r2SCAN+U predicts that Ruddlesden-Popper Sr3Fe2O6 (temperature: 600 K) has a lattice thermal conductivity within one 100 nm grain (a) of 2.6 W/(m K), a lattice thermal conductivity within one 100 nm grain (b) of 2.6 W/(m K) and a lattice thermal conductivity within one 100 nm grain (c) of 1.8 W/(m K).
r2SCAN+rVV10 gives NaF(100) [Fm-3m]/In2Ge2O7(010) [C2/m] a work of separation of 0.811 J/m², a shortest distance across of 2.16 Å and an interface dipole of -1.14 eV.
r2SCAN gives Sc2Rh4GaAl (P4/mmm) (remark: metallic, and in good metals electrons carry most of the heat) a bulk over shear modulus of 1.95, a longitudinal sound speed of 6.01 km/s, a transverse sound speed of 3.32 km/s, a mean sound speed of 3.70 km/s, a Debye temperature of 449 K and a minimum lattice thermal conductivity of 1.2 W/(m K).
PET-MAD-S 1.6 (machine-learned potential) gives Sn4Se3Te (R-3m) (remark: without LO-TO splitting) a top optical phonon of 162 cm⁻¹.
HSE06 + spin-orbit coupling gives holes in the valence band of monoclinic Ba2MgSi2O7 a highest power factor over relaxation time (300 K) of 7.7 ×10¹⁰ W/(m K² s), a highest power factor over relaxation time (600 K) of 11 ×10¹⁰ W/(m K² s) and a highest power factor over relaxation time (900 K) of 12 ×10¹⁰ W/(m K² s).
r2SCAN gives C6 Cr1 Si2 W3 (P3m1, no. 156) a lowest optical phonon at the zone centre (negative if imaginary) of 42.79 cm⁻¹.
r2SCAN gives an As2 Be1 Ge1(101) slab (I-42d, no. 122) (outermost layer a half layer of As, subsurface Be) an outer atoms move out from slab middle (As) of -0.13 Å.
r2SCAN+rVV10 predicts that the (11-20) surface of Co2AgAl (P-6m2) (6.7 Å film) has a net moment of 0.9 μB per atom.
r2SCAN gives cubic antiperovskite Ca3BiN a band edge's slope at 300 K (conduction edge at a fixed lattice) of -0.05 meV/K, a band edge's zero point shift (conduction edge at a fixed lattice) of -29 meV and a band edge's shift at 300 K (conduction edge at a fixed lattice) of -35 meV.
r2SCAN + spin-orbit coupling gives Ge1 N4 Sr1 Y2 (Cmcm, no. 63) a undoped Seebeck coefficient (900 K) of -502 μV/K.
r2SCAN+rVV10 predicts that Mg1 Se4 Sn1 Tl2 (I-42m, no. 121) has a nearest neighbours (Sn–Se) of 2.55 Å, a nearest neighbours (Mg–Se) of 2.61 Å and a nearest neighbours (Tl–Tl) of 3.38 Å.
r2SCAN gives Au1 Mo1 Pd2 (R-3m, no. 166) an interband ε2 (0.5 eV) of 66, an interband ε2 (0.75 eV) of 61, an interband ε2 (1 eV) of 47, an interband ε2 (1.25 eV) of 35, an interband ε2 (1.5 eV) of 26 and an interband ε2 (2 eV) of 23.